DFT results

- Cd3MgTe4 (No. 38): r²SCAN+rVV10 unit cell volume 548.5 Å³, number of atoms in the cell 16
- AcBiSbTh (No. 160): r²SCAN+rVV10 unit cell volume (hexagonal axes) 430.3 Å³, number of atoms in the cell 12
- Al3As2BN2 (No. 25): GGA-PBE volume of the conventional unit cell 115.5 Å³, number of formula units Z 1, volume per atom 14.43 Å³
- Nb2Cr2C3 (C2/m): r2SCAN meta-GGA cell volume (Z = 2) 155.7 Å³
- Hf2N5Ti2Zr (No. 139): GGA-PBE unit-cell volume 221.1 Å³, number of formula units Z 2
- α-O4Sr2V (No. 139): GGA-PBE conventional cell volume 188.2 Å³, number of atoms in the cell 14
- FeP4 (P21/c): GGA-PBE unit cell volume 143.4 Å³, number of atoms in the cell 10
- Hg2S6SnZn3 (No. 1): GGA-PBEsol volume of the unit cell (12 atoms) 275.1 Å³, volume per atom 22.92 Å³
- WC-type HfS: MACE-MPA-0 (machine-learned potential) conventional cell volume 34.32 Å³, number of formula units Z 1
- NiSi3Sr2 (No. 189): r2SCAN meta-GGA unit cell volume (18 atoms) 396.2 Å³, volume per atom 22.01 Å³
- Sn2CGe (P3m1): GGA-PBEsol unit-cell volume 86.55 Å³, number of formula units Z 1, volume per atom 21.64 Å³
- Cr8W (No. 139): PET-OMat-S (machine-learned potential) volume of the unit cell 218.6 Å³, number of formula units Z 2
- SSeTe2Zn4 (No. 38): Stillinger-Weber (force field) conventional cell volume 398.7 Å³, number of formula units Z 2, volume per atom 24.92 Å³
- Zn2SbMn3O8 (R-3m): HSE06 hybrid DFT (remark: not the ground state) unit cell volume (hexagonal axes) 488.8 Å³, number of atoms in the cell 42
- Co4NiSi10 (No. 71): r2SCAN meta-GGA unit cell volume 376.4 Å³, number of atoms in the cell 30, volume per atom 12.55 Å³
- SrNiO3 (C2/c): r²SCAN+U+rVV10 conventional cell volume (Z = 12) 682.2 Å³
- Au2MgSrZn2 (No. 164): r2SCAN meta-GGA conventional cell volume 126.4 Å³, number of formula units Z 1
- BaPtSiSr (No. 160): MACE-MPA-0 (machine-learned potential) unit-cell volume (hexagonal axes) 410.3 Å³, number of atoms in the cell 12
- AgGdOSe (No. 129): GGA-PBEsol volume of the unit cell (8 atoms) 143.0 Å³
- Bi3ClO4 (No. 15): HSEsol unit-cell volume (32 atoms) 587.8 Å³
- NiPZr (No. 62): r2SCAN meta-GGA conventional cell volume (12 atoms) 169.1 Å³
- PdH (Fm-3m): GGA-PBEsol cell volume V 67.52 Å³, number of atoms in the cell 8
- Au2NiSn (No. 123): HSE06 hybrid DFT volume of the conventional unit cell (4 atoms) 69.62 Å³, volume per atom 17.40 Å³
- Ba2Mg5Zn12 (No. 166): r2SCAN meta-GGA cell volume V (hexagonal axes) 1129 Å³, number of formula units Z 3
- CoPSc2 (No. 38): HSE06 hybrid DFT unit cell volume (8 atoms) 130.3 Å³
- Al2Ca3Te6 (No. 146): r2SCAN meta-GGA unit cell volume (hexagonal axes) 1268 Å³, number of formula units Z 3
- AsGa2InNP (No. 6): SevenNet-0 (machine-learned potential) unit cell volume 242.2 Å³, number of atoms in the cell 12
- In6P5Sb (No. 156): TPSS unit cell volume 333.1 Å³, number of formula units Z 1, volume per atom 27.76 Å³
- Cl4Zr (No. 13): vdW-DF-cx cell volume (Z = 2) 285.4 Å³
- CaH2O4Si (No. 43): r²SCAN+rVV10 unit cell volume (Z = 8) 614.4 Å³
- LaGeBO5 (P31): r2SCAN meta-GGA conventional cell volume (24 atoms) 292.8 Å³, volume per atom 12.20 Å³
- LiS2O2Cl (Imm2): PBEsol+D3 cell volume (12 atoms) 237.0 Å³